When Sc6CoAs2 (#189) is calculated with r2SCAN meta-GGA, the ⟨q_Bader⟩(Sc) is 1.28 e, the ⟨q_Bader⟩(Co) is -3.33 e and the ⟨q_Bader⟩(As) is -2.18 e.
We ran r²SCAN+rVV10 on C22H12N2O2S (#2) and found that its mean C Bader volume is 9.9 Å³, its mean H Bader volume is 6.2 Å³, its mean O Bader volume is 19.2 Å³, its mean N Bader volume is 15.9 Å³ and its mean S Bader volume is 4.8 Å³.